We ran SG4 on Sn2InNi3 (P6/mmm) (+3% (0001) biaxial strain, out-of-plane dimension fixed) and found that its lowest optical phonon at the zone centre (negative if imaginary) is 83.35 cm⁻¹.
When holes in orthorhombic perovskite MgNaH3 is calculated with r2SCAN + SOC, the highest power factor over relaxation time (300 K) is 13 ×10¹⁰ W/(m K² s), the highest power factor over relaxation time (600 K) is 38 ×10¹⁰ W/(m K² s) and the highest power factor over relaxation time (900 K) is 59 ×10¹⁰ W/(m K² s).
We ran DFT-r2SCAN on U3AgLi4S8 (R-3m) and found that its states at Fermi level with spin-orbit coupling is 0.28 per eV per atom.
We ran DFT-r2SCAN on AlWP (I4mm) (remark: metallic, and in good metals electrons carry most of the heat) and found that its bulk over shear modulus is 1.20, its longitudinal sound speed is 6.39 km/s, its transverse sound speed is 4.02 km/s, its mean sound speed is 4.42 km/s, its Debye temperature is 547 K and its minimum lattice thermal conductivity is 1.4 W/(m K).